First-principles data

With HSE06+SOC, we obtain for HgMgSeS (R3m) a undoped Seebeck coefficient (a, 600 K) of -513 μV/K, a undoped Seebeck coefficient (a, 900 K) of -360 μV/K, a undoped Seebeck coefficient (c, 600 K) of -986 μV/K and a undoped Seebeck coefficient (c, 900 K) of -685 μV/K.

With r²SCAN+SOC, we obtain for SnBe$_{2}$GeAs$_{4}$ (I-4) (remark: The undoped crystal's own electrons and holes change the coefficient by 10 μV/K or more up to 10¹⁸ per cm³ at 900 K, and the second set's often at heavier doping and lower temperature too. Those values hang on the gap, and on giving electrons and holes the same relaxation time. r2SCAN usually makes a gap too narrow. HSE06 gives these bands a gap of 1.19 eV) a undoped Seebeck coefficient (a, 600 K) of -87 μV/K, a undoped Seebeck coefficient (a, 900 K) of -56 μV/K, a undoped Seebeck coefficient (c, 600 K) of 307 μV/K and a undoped Seebeck coefficient (c, 900 K) of 230 μV/K.

Calculations on In4S3 (Pnnm) with r²SCAN+SOC (remark: The undoped crystal's own electrons and holes change the coefficient by 10 μV/K or more up to 10¹⁸ per cm³ at 900 K, and the second set's often at heavier doping and lower temperature too. Those values hang on the gap, and on giving electrons and holes the same relaxation time. r2SCAN usually makes a gap too narrow. HSE06 gives these bands a gap of 1.03 eV) yield a undoped Seebeck coefficient (a, 600 K) of -304 μV/K, a undoped Seebeck coefficient (a, 900 K) of -287 μV/K, a undoped Seebeck coefficient (b, 900 K) of -76 μV/K, a undoped Seebeck coefficient (c, 600 K) of -561 μV/K and a undoped Seebeck coefficient (c, 900 K) of -428 μV/K.

Calculations on BiLuO$_{2}$ (R-3m) with r²SCAN+SOC (remark: The undoped crystal's own electrons and holes change the coefficient by 10 μV/K or more up to 10²¹ per cm³ at 300 K, up to 10²¹ at 600 K and up to 10²¹ at 900 K, and the second set's often at heavier doping and lower temperature too. Those values, of which some even have their sign reversed, hang on the overlap, and on giving electrons and holes the same relaxation time. r2SCAN can close a real gap. HSE06 gives these bands no gap) yield a undoped Seebeck coefficient (300 K) of -3 μV/K, a undoped Seebeck coefficient (600 K) of -2 μV/K and a undoped Seebeck coefficient (900 K) of -2 μV/K.

Calculations on PtZrSi (Pnma) with HSE06+SOC yield a undoped Seebeck coefficient (c, 300 K) of -50 μV/K, a undoped Seebeck coefficient (c, 600 K) of -43 μV/K and a undoped Seebeck coefficient (c, 900 K) of -44 μV/K.

Calculations on RuBiSe (P2$_{1}$/c) with HSE06+SOC yield a undoped Seebeck coefficient (600 K) of 8 μV/K and a undoped Seebeck coefficient (900 K) of -52 μV/K.

Calculations on PtGeSe (Pca2$_{1}$) with HSE06+SOC yield a undoped Seebeck coefficient (600 K) of -192 μV/K and a undoped Seebeck coefficient (900 K) of -130 μV/K.

Calculations on Hg$_{2}$AgBS$_{4}$ (Pmn2$_{1}$) with r²SCAN+SOC (remark: The undoped crystal's own electrons and holes change the coefficient by 10 μV/K or more up to 10¹⁸ per cm³ at 900 K, and the second set's often at heavier doping and lower temperature too. Those values hang on the gap, and on giving electrons and holes the same relaxation time. r2SCAN usually makes a gap too narrow. HSE06 gives these bands a gap of 1.63 eV) yield a undoped Seebeck coefficient (600 K) of -654 μV/K and a undoped Seebeck coefficient (900 K) of -453 μV/K.

With HSE06+SOC, we obtain for AgBaAs (P6$_{3}$/mmc) a undoped Seebeck coefficient (600 K) of 149 μV/K and a undoped Seebeck coefficient (900 K) of 127 μV/K.

Calculations on SnAuAs (C2) with HSE06+SOC yield a undoped Seebeck coefficient (best conducting, 300 K) of 15 μV/K, a undoped Seebeck coefficient (best conducting, 600 K) of 25 μV/K, a undoped Seebeck coefficient (best conducting, 900 K) of 26 μV/K, a undoped Seebeck coefficient (second, 300 K) of -156 μV/K, a undoped Seebeck coefficient (second, 600 K) of -133 μV/K and a undoped Seebeck coefficient (second, 900 K) of -94 μV/K.

Calculations on Sc3IrC4 (C2/m) with r²SCAN+SOC (remark: The undoped crystal's own electrons and holes change the coefficient by 10 μV/K or more up to 10²¹ per cm³ at 300 K, up to 10²¹ at 600 K and up to 10²¹ at 900 K, and the second set's often at heavier doping and lower temperature too. Those values hang on the overlap, and on giving electrons and holes the same relaxation time. r2SCAN can close a real gap) yield a undoped Seebeck coefficient (best conducting, 300 K) of 19 μV/K, a undoped Seebeck coefficient (best conducting, 600 K) of 22 μV/K, a undoped Seebeck coefficient (best conducting, 900 K) of 27 μV/K, a undoped Seebeck coefficient (second, 300 K) of 36 μV/K, a undoped Seebeck coefficient (second, 600 K) of 10 μV/K and a undoped Seebeck coefficient (second, 900 K) of -9 μV/K.

Calculations on TmCuGe (P63/mmc) with r²SCAN+SOC (remark: The undoped crystal's own electrons and holes change the coefficient by 10 μV/K or more up to 10²¹ per cm³ at 300 K, up to 10²¹ at 600 K and up to 10²¹ at 900 K, and the second set's often at heavier doping and lower temperature too. Those values, of which some even have their sign reversed, hang on the overlap, and on giving electrons and holes the same relaxation time. r2SCAN can close a real gap. In the DFT code and without spin-orbit coupling, HSE06 gives these bands no gap) yield a undoped Seebeck coefficient (a, 300 K) of -14 μV/K, a undoped Seebeck coefficient (a, 600 K) of -25 μV/K, a undoped Seebeck coefficient (a, 900 K) of -31 μV/K, a undoped Seebeck coefficient (c, 300 K) of -2 μV/K, a undoped Seebeck coefficient (c, 600 K) of -17 μV/K and a undoped Seebeck coefficient (c, 900 K) of -35 μV/K.